Simulation summary

| Crystal | Symmetry | Theory | Result |
|---|---|---|---|
| Ca4Bi2O | I4/mmm | DFT-r2SCAN | net magnetic moment 0.00 μB per formula unit |
| NiFeSi | P6₃/mmc | DFT-r2SCAN | total spin moment 0.00 μB per formula unit |
| Au₃CsS₂ | P6₃/mmc | HSEsol | magnetic moment 0.00 μB/formula unit |
| Mn₂GeO₆ | P2₁ | DFT-r2SCAN | total magnetic moment 0.00 μB/formula unit |